DFT results

r²SCAN gives CaPdF6 (R-3m, No. 166) an ab-plane effective electron mass of 2.9 m_0 and a c-axis electron effective mass of 1.0 m_0.